Calculated properties

- Ag1 Mg4 Sc1 (P4/mmm): r2SCAN meta-GGA mean-field ordering temperature 203 K
- Mn1 N3 Sr2 (P-1): r2SCAN meta-GGA mean-field ordering temperature 568 K, Θ_CW -528 K, spin-wave bandwidth 113 meV, speed of the fastest magnons 53 km s⁻¹, lowest spin-wave speed c_min 16 km s⁻¹
- Ge2 Ir1 La1 Ni1 (I-4m2): r2SCAN meta-GGA mean-field ordering temperature 183 K, Θ_CW 183 K, spin-wave bandwidth 229 meV
- Ag3 Br2 Cl6 W1 (C2/m): r2SCAN meta-GGA mean-field ordering temperature 194 K, Θ_CW 194 K, spin-wave bandwidth 156 meV
- Sc6 Si1 Sn2 (P-62m): r2SCAN meta-GGA mean-field ordering temperature 1030 K, Θ_CW 1020 K, spin-wave bandwidth 910 meV
- Ca1 Co1 F5 (P2_1/c): r²SCAN+U mean-field ordering temperature 141 K, Θ_CW -145 K, spin-wave bandwidth 18 meV, speed of the fastest magnons 10 km s⁻¹, lowest spin-wave speed c_min 0.81 km s⁻¹
- F6 Pd1 Tl1 Zn1 (Imma): r2SCAN meta-GGA mean-field ordering temperature 388 K, Θ_CW -428 K
- Sr2RhO4 (I4/mmm): r2SCAN meta-GGA mean-field ordering temperature 640 K, Θ_CW 640 K, spin-wave bandwidth 709 meV
- Fe1 Na3 O3 (Cc): r2SCAN meta-GGA mean-field ordering temperature 680 K, Θ_CW -665 K, spin-wave bandwidth 74 meV
- Fe2 Rb1 S3 (Cmcm): r2SCAN meta-GGA mean-field ordering temperature 1900 K, Θ_CW -1530 K, spin-wave bandwidth 283 meV, speed of the fastest magnons 95 km s⁻¹
- LaHg2 (P6/mmm): r2SCAN meta-GGA mean-field ordering temperature 96 K, Θ_CW 96 K, spin-wave bandwidth 356 meV
- C8H11FeO5 (P2_1/m): r²SCAN+rVV10 mean-field ordering temperature 273 K, Θ_CW -293 K, spin-wave bandwidth 27 meV, speed of the fastest magnons 14 km s⁻¹
- C7H5CuN3O2 (Pnma): r²SCAN+rVV10 mean-field ordering temperature 66 K, Θ_CW 66 K, spin-wave bandwidth 68 meV
- Ca2Mn(PO4)2·2H2O (P-1): r²SCAN+U mean-field ordering temperature 5.2 K, Θ_CW -5.1 K, spin-wave bandwidth 0.54 meV, speed of the fastest magnons 0.44 km s⁻¹, lowest spin-wave speed c_min 0.04 km s⁻¹
- La1 Ni2 Pt1 (R-3m): r2SCAN meta-GGA mean-field ordering temperature 77 K, Θ_CW 77 K, spin-wave bandwidth 250 meV
- Al1 Ca2 Fe1 O5 (Pnma): r2SCAN meta-GGA mean-field ordering temperature 622 K, Θ_CW -628 K, spin-wave bandwidth 67 meV, speed of the fastest magnons 26 km s⁻¹
- Br8 Fr3 Mn2 (R-3m): r2SCAN meta-GGA mean-field ordering temperature 162 K, Θ_CW 161 K
- Mg3MnO4 (I4/mmm): r2SCAN meta-GGA mean-field ordering temperature 276 K, Θ_CW -281 K, speed of the fastest magnons 13 km s⁻¹
- AgBi2Cl8 (P-1): r²SCAN+rVV10 mean-field ordering temperature 96 K, Θ_CW -94 K, spin-wave bandwidth 50 meV, speed of the fastest magnons 51 km s⁻¹, lowest spin-wave speed c_min 1.8 km s⁻¹
- TiAuAl (P63/mmc): r2SCAN meta-GGA mean-field ordering temperature 192 K, Θ_CW 97 K, spin-wave bandwidth 211 meV
- La3 Zn4 Zr1 (P4/mmm): r2SCAN meta-GGA mean-field ordering temperature 64 K, Θ_CW -64 K, spin-wave bandwidth 57 meV
- Al1 Sc5 Sn3 (P6_3/mcm): r2SCAN meta-GGA mean-field ordering temperature 74 K, Θ_CW 51 K
- A15 Ta3Au (Pm-3n): r2SCAN meta-GGA mean-field ordering temperature 18 K, Θ_CW 18 K, spin-wave bandwidth 86 meV
- C5H6NO7V3 (P2_1): r²SCAN+rVV10 mean-field ordering temperature 189 K, Θ_CW -145 K, spin-wave bandwidth 99 meV, speed of the fastest magnons 23 km s⁻¹